First-principles data

Q: What does r²SCAN with HSE06 band edges give for a vanadium vacancy in Ca<sub>2</sub>VO<sub>4</sub>Cl (space group Pbcm) (in the growth limit that most favours this defect) (remark: further charges may be stable)?
A: The formation energy (charge +2, Fermi level at VBM) is 1.36 eV, the formation energy (charge +1, Fermi level at VBM) is 2.76 eV, the formation energy (charge 0, Fermi level at VBM) is 4.79 eV, the formation energy (charge -1, Fermi level at VBM) is 7.70 eV, the formation energy (charge -2, Fermi level at VBM) is 10.97 eV and the formation energy (charge -3, Fermi level at VBM) is 14.72 eV.